First-principles data

[r²SCAN] RbBrO3 (R3m): principal EFG component V_zz at the Rb site = 1.72 ×10²¹ V/m², η of the EFG at Rb = 0.00, Rb quadrupolar coupling constant C_Q (absolute value) = 5.55 MHz, frequency of the uppermost Rb NQR line = 2.78 MHz, principal EFG component V_zz at the Br site = -46.1 ×10²¹ V/m², η of the EFG at Br = 0.00
[r2SCAN+rVV10] SiH (P-3m1, no. 164): principal EFG component V_zz at the Si site = -1.17 ×10²¹ V/m², η of the EFG at Si = 0.00, principal EFG component V_zz at the H site = 1.38 ×10²¹ V/m², η of the EFG at H = 0.00, H quadrupolar coupling constant C_Q (absolute value) = 0.095 MHz, frequency of the uppermost H NQR line = 0.072 MHz
[r²SCAN] Sr₂Cu₄AgAs₃ (P-4m2, no. 115): principal EFG component V_zz at the Sr site = 1.80 ×10²¹ V/m², η of the EFG at Sr = 0.11, Sr quadrupolar coupling constant C_Q (absolute value) = 13.2 MHz, frequency of the uppermost Sr NQR line = 2.21 MHz, principal EFG component V_zz at the Ag site = 10.1 ×10²¹ V/m², η of the EFG at Ag = 0.00
[r²SCAN] Co₂RhIr₉ (P4/mmm, no. 123): principal EFG component V_zz at the Co site = 0.75 ×10²¹ V/m², Co quadrupolar coupling constant C_Q (absolute value) = 7.66 MHz, frequency of the uppermost Co NQR line = 1.64 MHz, principal EFG component V_zz at the Rh site = -1.06 ×10²¹ V/m², η of the EFG at Rh = 0.80
[r2SCAN+rVV10] K₄Na₂AsP (P-6m2, no. 187): principal EFG component V_zz at the As site = 1.01 ×10²¹ V/m², η of the EFG at As = 0.00, As quadrupolar coupling constant C_Q (absolute value) = 7.59 MHz, frequency of the uppermost As NQR line = 3.79 MHz, principal EFG component V_zz at the P site = -0.149 ×10²¹ V/m², η of the EFG at P = 0.00
[r²SCAN] YRuP (Pnma): principal EFG component V_zz at the Y site = -3.44 ×10²¹ V/m², η of the EFG at Y = 0.66, principal EFG component V_zz at the Ru site = 6.97 ×10²¹ V/m², η of the EFG at Ru = 0.15, Ru quadrupolar coupling constant C_Q (absolute value) = 77.6 MHz, frequency of the uppermost Ru NQR line = 23.2 MHz
[r²SCAN] Tl2B12H12 (Fm-3): principal EFG component V_zz at the Tl site = 0.00 ×10²¹ V/m², principal EFG component V_zz at the B site = -0.73 ×10²¹ V/m², η of the EFG at B = 0.11, B quadrupolar coupling constant C_Q (absolute value) = 0.721 MHz, frequency of the uppermost B NQR line = 0.361 MHz, principal EFG component V_zz at the H site = 1.95 ×10²¹ V/m²
[r²SCAN] Cu₂Ag₂Au₇ (Imm2, no. 44): principal EFG component V_zz at the Ag site = 2.96 ×10²¹ V/m², η of the EFG at Ag = 0.69
[r2SCAN+U] LiLa₄CoO₈ (Cmmm, no. 65): principal EFG component V_zz at the Li site = 0.148 ×10²¹ V/m², η of the EFG at Li = 0.02, Li quadrupolar coupling constant C_Q (absolute value) = 0.143 MHz, frequency of the uppermost Li NQR line = 0.071 MHz, principal EFG component V_zz at the Co site = -17.8 ×10²¹ V/m², η of the EFG at Co = 0.00
[r²SCAN] LaCuAl (Pnma, no. 62): principal EFG component V_zz at the La site = -12.9 ×10²¹ V/m², η of the EFG at La = 0.68, La quadrupolar coupling constant C_Q (absolute value) = 64.3 MHz, frequency of the uppermost La NQR line = 13.1 MHz, principal EFG component V_zz at the Cu site = 0.99 ×10²¹ V/m², η of the EFG at Cu = 0.65
[r2SCAN+U] Sr₄MnTiO₈ (Cmmm, no. 65): principal EFG component V_zz at the Mn site = -1.16 ×10²¹ V/m², η of the EFG at Mn = 0.04, Mn quadrupolar coupling constant C_Q (absolute value) = 9.24 MHz, frequency of the uppermost Mn NQR line = 2.77 MHz, principal EFG component V_zz at the Ti site = -2.16 ×10²¹ V/m², η of the EFG at Ti = 0.02
[r2SCAN+rVV10] CaCuScTe₃ (P2₁/m, no. 11): principal EFG component V_zz at the Ca site = -1.27 ×10²¹ V/m², η of the EFG at Ca = 0.72, Ca quadrupolar coupling constant C_Q (absolute value) = 1.25 MHz, frequency of the uppermost Ca NQR line = 0.253 MHz, principal EFG component V_zz at the Cu site = -0.45 ×10²¹ V/m², η of the EFG at Cu = 0.50